{"formula": "monoclinic discandium trisulfide (Sc2S3)", "sg": "C2/c, monoclinic", "xc": "DFT (PBEsol)", "unit cell volume (Z = 4) [Å³]": 409.3}